Computed values

ordered CdTe0.5Se0.5 (space group P-4m2, no. 115), T/K = 300 by r2SCAN+rVV10 -> median MFP of heat-carrying phonons 81 nm, median heat-carrier speed 1.6 km/s, median lifetime of the phonons responsible for heat conduction 46 ps
Cr1 Li1 Mn1 O4 (space group Imma, no. 74) by r2SCAN+U -> separation of the two highest valence bands in the VBM spin channel 0.00 eV
Ca2Pd4InSb3 (space group P-4m2) by r2SCAN -> bulk modulus 85 GPa
NpBeP (space group P63/mmc) by r2SCAN -> ratio of absorption cross-section to particle volume for a small sphere suspended in water at wavelengths of 400 to 700 nm 17 μm²/μm³, ratio of absorption cross-section to particle volume for a small sphere suspended in water at wavelengths of 700 to 1350 nm 5.5 μm²/μm³
Ba2 In2 Mg3 (space group C2/m, no. 12) by r2SCAN -> C44 20.8 GPa, C55 10.7 GPa, C66 21.1 GPa, C15 0.2 GPa, C25 -3.9 GPa, C35 2.0 GPa
Br6 Cu1 Rh1 Tl1 (space group C2, no. 5) by HSE06 -> highest Cu on-site moment magnitude within atom-centered spheres 0.59 μB
SrAg3Ga9 (space group C2/m) by r2SCAN -> lightness (L*) 90, CIE a* 0.00, CIELAB b* 1, colour coordinate C* (CIELAB) 1
As2 Ca1 Cu2 Sr1 (space group P-3m1, no. 164) by r2SCAN shifted to the HSE06 gap -> refractive index for 589 nm light polarised normal to the c axis 4.79, c-axis refractive index at 589 nm 4.58
Ce5 Mg41 (space group I4/m, no. 87) by r2SCAN -> cerium 5d density of states at the Fermi energy per eV per cerium atom 1.10, cerium 4f density of states at the Fermi energy per eV per cerium atom 0.43
Co2 La6 N1 (space group C2/m, no. 12) by r2SCAN+rVV10 -> bulk modulus 27 GPa
CoPt7 (space group Fm-3m), spins alternating (111) planes by PBEsol (remark: doubtful) -> magnetic moment 0.00 μB per atom
B1 O2 Se1 Y1 (space group Cmc21, no. 36), Va_Se defect, at the allowed chemical potentials that minimize its formation energy by r2SCAN with HSE06 band edges (remark: further charges may be stable) -> defect formation energy at the valence band maximum (q = +2) 0.16 eV, defect formation energy at the valence band maximum (q = +1) 1.70 eV, defect formation energy at the valence band maximum (q = 0) 4.17 eV
In1 Ir2 Zr1 (space group Pmmm, no. 47) by r2SCAN -> mean atomic volume 17.2 Å³ per atom
Ag1 La4 (space group I4/mmm, no. 139) by r2SCAN -> bare Drude plasma energy 3.27 eV, lowest unscreened intraband plasma energy over electric-field directions 1.87 eV, ħω of the lowest plasmon 9.39 eV, −ε1/ε2 at 633 nm 0.29, total solar absorptance of an opaque surface 37 %, T_vis of a 10 nm film 23 %
Mg4 Se6 Sn1 (space group Cc, no. 9) by r2SCAN+rVV10 -> energy offset between the first and second valence bands 0.00 eV
Ni1 O6 Sr2 Ta1 (space group I4/m, no. 87) by r2SCAN -> mean atomic volume 12.0 Å³ per atom
Ba2 In1 Zn1 (space group P4/mmm, no. 123) by r2SCAN -> maximum ρλ over the transport axes 33.6 ×10⁻¹⁶ Ω m²
sulvanite-type Cu3TaS4 by r2SCAN -> electron density-of-states effective mass 2.9 m_0, effective conduction band density of states (300 K) 1.3e+20 cm⁻³, CB1–CB2 separation 0.46 eV, mh* 0.99 m_0, hole DOS effective mass 2.3 m_0, effective density of states in the valence band at room temperature 8.7e+19 cm⁻³
Na2 O6 Se1 Si1 (space group R3, no. 146) by SevenNet-0 (machine-learned potential) -> Hill shear modulus 48.03 GPa, Hill-averaged Young's modulus 122.5 GPa, elastic constant C11 239.0 GPa, elastic constant C12 85.74 GPa, elastic constant C13 21.06 GPa, elastic constant C33 139.0 GPa
Al2 Pd3 Zn1 (space group P4/mmm, no. 123) by r2SCAN -> ⟨q_Bader⟩(Pd) -1.40 e, ⟨q_Bader⟩(Zn) 0.43 e, ⟨q_Bader⟩(Al) 1.88 e
Fe1 Hf9 Re4 (space group P63/mmc, no. 194) by r2SCAN -> ⟨q_Bader⟩(Hf) 1.02 e, ⟨q_Bader⟩(Re) -1.67 e, ⟨q_Bader⟩(Fe) -2.49 e
Ge1 Ni4 P3 Y2 (space group P-4m2, no. 115) by r2SCAN -> bare Drude plasma energy 3.81 eV, lowest unscreened intraband plasma energy over electric-field directions 2.89 eV, ħω of the lowest plasmon 18.46 eV, total solar absorptance of an opaque surface 47 %, T_vis of a 10 nm film 28 %, energy width ΔE of the hyperbolic window 0.00 eV
Si (space group C2/m, no. 12), T/K = 300 by r2SCAN -> κL along a 46 W/(m K), b-axis lattice thermal conductivity 85 W/(m K), κL,c 60 W/(m K); vs experiment: Si (Fd-3m): thermal conductivity = 150 W/(m K) (bulk); Si (diamond, Fd-3m): thermal conductivity = 1.48 W/(cm K) (300 K)
Al5 Mg2 Ti1 (space group I4/mmm, no. 139) by r2SCAN -> absolute value of the nuclear quadrupole coupling constant of titanium 15.0 MHz, highest pure quadrupole resonance frequency of titanium 3.21 MHz